Compound	Symmetry	Case	Theory	Remark	Surface electron affinity [eV]	experimental value
CsTe3TmZn(0 1 0) surface	#63	a half-occupied layer of Cs termination above a half-occupied layer of Cs and 2 Te, from the bulk band edges	r2SCAN+rVV10	4f levels left out	0.86	-
C4H12CaO10(0 0 1) surface	#2	a half-occupied layer of O termination above 2 H, from the bulk band edges	r2SCAN+rVV10	-	2.38	-
CaScO(BO3)	Pnma	(110) surface, ending in half a plane of O over B, from the bulk band edges	r2SCAN meta-GGA	-	0.94	-
DyNaNiO6W(1 0 0) surface	#4	O termination above O, O and Dy, from the bulk band edges	r2SCAN+U	4f levels left out	2.99	-
HNZr(1 1 0) surface	#216	film thickness 8.8 Å	DFT-LDA	-	3.38	-
CdSn4Te5(1 1 0) surface	#79	film thickness 13.9 Å	HSE12s	doubtful: this k-mesh is coarse for a metal	4.11	-
Ba3NiNb2O9	P-3m1	(10-11) surface, ending in half a plane of NiO2 over BaO, from the bulk band edges	HSE06 hybrid DFT	-	1.94	-
SnGe2SeTe2	Cm	(010) surface, 8.4 Å film	LAK	-	3.94	-
Zn2Fe(PO4)2·4H2O	P21/c	(001) surface, ending in O (out of PO) over O, H, P (out of PO) and H, from the bulk band edges	r2SCAN+U	-	3.44	-
Cl6Cs2Se(1 1 0) surface	#225	film thickness 3.6 Å	HSE06 hybrid DFT	-	3.19	-
tetragonal SrSnO3	I4/mcm	(110) surface, ending in O over Sn2O2, from the bulk band edges	r2SCAN meta-GGA	-	3.63	-
AgLaSrTe3(0 0 1) surface	#63	a half-occupied layer of SrAgTe termination above Te, from the bulk band edges	HSE06 hybrid DFT	-	3.74	-
Ag2HgSiTe4(1 1 2) surface	#121	2 Te termination above Te, from the bulk band edges	r2SCAN+rVV10	-	5.01	-
In2STe2(1 0 0) surface	#44	film thickness 4.4 Å	rev-vdW-DF2	-	3.96	-
Ba5Nb2O10	Cmc21	(110) surface, ending in half a plane of Ba4O2 over O, from the bulk band edges	HSE06 hybrid DFT	-	0.67	-
chalcopyrite As2BeSi(0 0 1) surface	-	a half-occupied layer of As termination above BeSi, from the bulk band edges	r2SCAN meta-GGA	-	4.29	-
Cs3Yb(SO4)3	Cc	(010) surface, ending in CsO over Cs, from the bulk band edges	r2SCAN meta-GGA	-	5.10	-
CaTaO2N	Pmc21	(100) surface, ending in N over Ta, from the bulk band edges	HSE06 hybrid DFT	-	3.40	-
Hf2N2S(0001) surface	#164	a half-occupied layer of S termination above Hf, from the bulk band edges	HSE06 hybrid DFT	-	4.98	-
BeCd2O3(1 1 0) surface	#36	O termination above CdBeO, from the bulk band edges	HSE06 hybrid DFT	-	4.83	-
S3Sn2	#11	nanosheet, number of layers: 2	r2SCAN+rVV10	-	4.68	S3Sn2 (Pnma): surface electron affinity = 3.56 eV (single crystal, 300 K, XPS and IPES)
Cl4O2PuRb2(1 1 0) surface	#12	Cl termination above Rb, from the bulk band edges	r2SCAN+rVV10	-	5.09	-
Ag2CdGa2S8Zn3(0 1 0) surface	#1	Zn2S termination above S, from the bulk band edges	HSE06 hybrid DFT	-	4.08	-
S3SeSi2(2 0 -1) surface	#8	S termination above Se, from the bulk band edges	HSE06 hybrid DFT	-	3.11	-